Nb4Co2C (Fd-3m) / r²SCAN / vibrational contribution to the entropy at 50 K: 11.2 J/(mol K) / vibrational contribution to the entropy at 100 K: 51.8 J/(mol K) / vibrational contribution to the entropy at 200 K: 130.9 J/(mol K) / vibrational contribution to the entropy at 298 K: 189.0 J/(mol K) / vibrational contribution to the entropy at 600 K: 301.7 J/(mol K) / vibrational contribution to the entropy at 1000 K: 389.2 J/(mol K)
amorphous Mo70N30 / r²SCAN (remark: a learned potential made the glass; some cells are partly ordered) / vibrational entropy at 300 K: 3.04 k_B per atom / E_ZPE: 51.9 meV per atom
Zn2SnAs3 (Cc) / r2SCAN+rVV10 / energy above the convex hull: 64 meV per atom / cohesive energy of the solid: 2.84 eV/atom / Fermi-level density of states: 0.35 per eV per atom / unenhanced Sommerfeld coefficient γ: 4.92 mJ/(mol K²) / density: 5.52 g/cm³ / E_form (SOC): -0.168 eV/atom
TiV5 (Cmmm) / r²SCAN / energy above the convex hull: 18 meV per atom / cohesive energy of the solid: 4.66 eV/atom / Fermi-level density of states: 1.33 per eV per atom / unenhanced Sommerfeld coefficient γ: 18.84 mJ/(mol K²) / density: 5.85 g/cm³
MgCu6Zn6 (Immm) / r²SCAN / energy above the convex hull: 28 meV per atom / cohesive energy of the solid: 2.71 eV/atom / Fermi-level density of states: 0.27 per eV per atom / unenhanced Sommerfeld coefficient γ: 8.3 mJ/(mol K²) / density: 7.55 g/cm³
PtB (R-3m) / r²SCAN / energy above the convex hull: 13 meV per atom / cohesive energy of the solid: 6.14 eV/atom / Fermi-level density of states: 0.19 per eV per atom / unenhanced Sommerfeld coefficient γ: 0.88 mJ/(mol K²) / density: 14.69 g/cm³ / E_form (SOC): -0.188 eV/atom; vs observed: PtB (hexagonal, P63/mmc): density = 17.25 g/cm³ (theoretical density)
Ti3TaSn2 (P-3m1) / r²SCAN / energy above the convex hull: 9 meV per atom / cohesive energy of the solid: 5.08 eV/atom / Fermi-level density of states: 0.57 per eV per atom / unenhanced Sommerfeld coefficient γ: 8.04 mJ/(mol K²) / density: 8.55 g/cm³ / E_form (SOC): -0.322 eV/atom
PtHfO4 (Imma) / first-order quasi-harmonic phonons in HSE06 (with r2SCAN's k-mesh correction) / average linear thermal expansion coefficient at 300 K (HSE06): 3.0 10⁻⁶/K / mean linear thermal expansion coefficient from 300 to 1000 K calculated with HSE06: 4.5 10⁻⁶/K / thermodynamic Grüneisen parameter at 300 K calculated with the HSE06 hybrid functional: 0.62 / isochoric temperature derivative of pressure at 300 K from the HSE06 hybrid functional: 1.61 MPa/K / B_Reuss at 300 K from HSE06: 177.2 GPa / specific heat at constant pressure at 300 K calculated with HSE06: 109.2 J/(mol K)
Ta3NbO5 (Cm), at the lattice parameters of Ta3NbN5 / PBEsol+DMFT / electronic specific heat coefficient: 7.695 mJ/(mol K²)
Mg5Rh6Al (Immm) / r²SCAN / energy above the convex hull: 0.0 meV per atom / cohesive energy of the solid: 4.34 eV/atom / Fermi-level density of states: 0.41 per eV per atom / unenhanced Sommerfeld coefficient γ: 11.5 mJ/(mol K²) / density: 7.34 g/cm³
Pd2Pt2In (C2/c) / r²SCAN / energy above the convex hull: 50 meV per atom / cohesive energy of the solid: 4.74 eV/atom / Fermi-level density of states: 0.61 per eV per atom / unenhanced Sommerfeld coefficient γ: 7.15 mJ/(mol K²) / density: 14.97 g/cm³ / E_form (SOC): -0.334 eV/atom
BaPd5Ag7 (Imm2) / r²SCAN / energy above the convex hull: 25 meV per atom / cohesive energy of the solid: 3.47 eV/atom / Fermi-level density of states: 0.30 per eV per atom / unenhanced Sommerfeld coefficient γ: 9.2 mJ/(mol K²) / density: 9.86 g/cm³
ScHf3 (Pmm2) / r²SCAN / energy above the convex hull: 9 meV per atom / cohesive energy of the solid: 5.77 eV/atom / Fermi-level density of states: 0.65 per eV per atom / unenhanced Sommerfeld coefficient γ: 6.16 mJ/(mol K²) / density: 10.63 g/cm³ / E_form (SOC): 0.001 eV/atom
Ag2HgSiTe2Se2 (C2) / r2SCAN+rVV10 / heat capacity at constant volume (50 K): 98.4 J/(mol K) / heat capacity at constant volume (100 K): 148.0 J/(mol K) / heat capacity at constant volume (200 K): 180.0 J/(mol K) / heat capacity at constant volume (298 K): 189.6 J/(mol K) / heat capacity at constant volume (600 K): 196.8 J/(mol K) / heat capacity at constant volume (1000 K): 198.4 J/(mol K)
La8CN3 (C2/m) / r2SCAN+rVV10 / energy above the convex hull: 17 meV per atom / cohesive energy of the solid: 5.51 eV/atom / Fermi-level density of states: 0.49 per eV per atom / unenhanced Sommerfeld coefficient γ: 13.9 mJ/(mol K²) / density: 6.12 g/cm³
K3Zn2IrO6 (C2/m) / r²SCAN / energy above the convex hull: 74 meV per atom / cohesive energy of the solid: 3.87 eV/atom / Fermi-level density of states: 0.11 per eV per atom / unenhanced Sommerfeld coefficient γ: 3.1 mJ/(mol K²) / density: 5.79 g/cm³ / E_form (SOC): -1.409 eV/atom